DFT results

Compound & Symmetry & Functional & Scattering efficiency of the strongest Raman line above 50 cm⁻¹ in HSE06 [10⁻⁹ per cm and steradian] & Scattering efficiency of all the Raman lines above 50 cm⁻¹, longitudinal ones aside, in HSE06 [10⁻⁹ per cm and steradian] & Share of the strongest Raman line in the spectrum's area, in HSE06 [%] & Highest vibration at Γ, without the longitudinal shift, in HSE06 [cm⁻¹] \\
\hline
Zn$_4$In$_2$O$_7$ & P6$_3$/mmc & HSE06 & 60.1 & 137.8 & 44 & 730 \\